Computed values

Crystal & Space group & Functional & Result \\
\hline
SrMgS$_{2}$ & Pmmn, No. 59 & HSE06 hybrid DFT & unit cell volume 186.2 Å³; number of atoms in the cell 8 \\
PdCr$_{2}$S$_{4}$ & Fd$\bar{3}$m, No. 227 & r2SCAN meta-GGA & unit cell volume 990.6 Å³; number of formula units Z 8 \\
hexagonal CrH & P63/mmc & r²SCAN+D4 & unit cell volume 30.72 Å³; number of formula units Z 2 \\
Li$_{3}$AuCl$_{4}$ & R3m, No. 160 & PET-OMat-S (machine-learned potential) & unit cell volume (hexagonal axes) 535.6 Å³; number of atoms in the cell 24 \\
CeAuIn & P-62m & r2SCAN meta-GGA & unit cell volume 223.0 Å³; number of formula units Z 3 \\
Rb$_{2}$Pt & Fm$\bar{3}$m, No. 225 & r²SCAN+rVV10 & unit cell volume 468.4 Å³; number of formula units Z 4 \\
ZnTe & F$\bar{4}$3m, No. 216 & r2SCAN meta-GGA & unit cell volume 228.4 Å³; number of atoms in the cell 8 \\
hexagonal-diamond Ge & P63/mmc & DFT (PBEsol) & unit cell volume (4 atoms) 91.33 Å³ \\